V₃Ni₄As₄ (Pm) was studied in r²SCAN, where its cell volume V equals 153.9 Å³ and its number of atoms in the cell equals 11.

2-MnP4 (P-1) was studied in AM05, where its unit cell volume equals 140.8 Å³ and its number of atoms in the cell equals 10.

Within r²SCAN, Cd₃ZnTe₄ (P4̄3m) is found to have a unit cell volume of 265.9 Å³ and a number of formula units Z of 1.

Within B3LYP, Ba₈Sr₇Bi₈In₈ZrO₄₈ (P1) is found to have a cell volume V (Z = 1) of 1222 Å³.

YInV₂O₈ (I4̄) was studied in PBE, where its conventional cell volume (24 atoms) equals 283.9 Å³.

Within r²SCAN, AuCd (Cmcm) is found to have a unit-cell volume (8 atoms) of 155.0 Å³.

Ag2HgSnTe4 (I-42m) was studied in r2SCAN+rVV10, where its cell volume (16 atoms) equals 534.4 Å³ and its volume per atom equals 33.40 Å³.

LiZrCoSi (F4̄3m) was studied in r²SCAN, where its conventional cell volume equals 210.5 Å³ and its number of atoms in the cell equals 16.